First-principles data

Compound & Space group & Functional & Result \\
\hline
Sc$_{2}$S$_{2}$Se & Immm, no. 71 & WC & volume of the unit cell 220.7 Å³; number of formula units Z 2; volume per atom 22.07 Å³ \\
NaLi3Be2TeS3 & Cm & HSE06 & unit-cell volume (20 atoms) 368.7 Å³ \\
Ga$_{2}$H$_{3}$P$_{3}$O$_{9}$ & P6$_{3}$/m, no. 176 & MACE-MPA-0 (machine-learned potential) & unit cell volume (34 atoms) 419.3 Å³ \\
LiSe8 & C2/m & r²SCAN+D3(BJ) & unit cell volume (18 atoms) 455.7 Å³ \\
Mn$_{2}$Ti$_{3}$AlS$_{8}$ & R$\bar{3}$m, no. 166 & r²SCAN+rVV10 & unit cell volume (hexagonal axes) 794.7 Å³; number of atoms in the cell 42 \\
KW3Te3 & P63/m & r²SCAN+rVV10 & unit cell volume 372.3 Å³; number of formula units Z 2 \\
BiFeInTe$_{4}$ & P3m1, no. 156 & r²SCAN+rVV10 & unit cell volume (Z = 1) 222.7 Å³; volume per atom 31.82 Å³ \\
NaFe$_{2}$OsO$_{6}$ & R3, no. 146 & r²SCAN+rVV10 & volume of the conventional unit cell (hexagonal axes) 318.6 Å³; number of atoms in the cell 30 \\